DFT results

Compound & Space group & System & Theory & Remark & Result \\
\hline
MgAg4F7 & C2/m, No. 12 & - & r2SCAN & - & field gradient Vzz (Mg) -1.46 ×10²¹ V/m²; field gradient's asymmetry (Mg) 0.73; quadrupole coupling size (Mg) 7.03 MHz; highest NQR line (Mg) 1.94 MHz \\
AuMg2Sc & F-43m, No. 216 & - & r2SCAN & - & permittivity at 633 nm (ε1) -1.8; permittivity at 633 nm (ε2) 12 \\
Mg2CaAs2 & P-3m1, No. 164 & Al substitutional on Mg (Al(Mg)), in the growth that favours it most & r2SCAN with HSE06 band edges & - & formation energy with Fermi level at valence band top (charge +1) -0.85 eV; formation energy with Fermi level at valence band top (charge 0) 1.03 eV \\
Al12CaSi4O27 & P-3, No. 147 & - & r2SCAN & - & nearest neighbours (Si–O) 1.62 Å; nearest neighbours (Al–O) 1.78 Å; nearest neighbours (Ca–O) 2.56 Å \\
TlInF3 & I4/mmm & (101) surface, 12.7 Å film & r2SCAN & doubtful & work function 4.4 eV \\
Ag2Br4Cl & C2/m & - & r2SCAN+rVV10 & - & interband ε2 (3 eV) 1.8; interband ε2 (5 eV) 1.4 \\
C5H3ClCuN2O2 & Pbcm, No. 57 & - & r2SCAN+rVV10 & - & formation energy -0.4 eV per atom \\
orthorhombic barium orthosilicate & Pnma, No. 62 & Ba vacancy hopping, ion charge: 2, path: the easiest & r2SCAN on a learned potential's paths & - & migration barrier 1.64 eV \\
TeSO4 & Cc, No. 9 & - & r2SCAN & signs depend on the cell's orientation & Pockels coefficient (r23) -2.74 pm/V; Pockels coefficient (r62) -0.91 pm/V; Pockels coefficient (r42) -0.80 pm/V; Pockels coefficient (r33) 0.45 pm/V \\
Li16Ta2ON8 & R-3 & holes & r2SCAN + SOC & - & Seebeck coefficient at 300 K (doping 1e+18 per cm³) 768 μV/K; Seebeck coefficient at 300 K (doping 1e+19 per cm³) 569 μV/K; Seebeck coefficient at 300 K (doping 1e+20 per cm³) 371 μV/K; Seebeck coefficient at 300 K (doping 1e+21 per cm³) 175 μV/K \\
Ba3Sc2F12 & P4/mbm & - & r2SCAN & - & hole mass (in the ab plane) 5.8 m_e; hole mass (along c) 28 m_e \\
Cu3AlTe4 & Pmn21 & - & r2SCAN & - & bulk modulus 58 GPa \\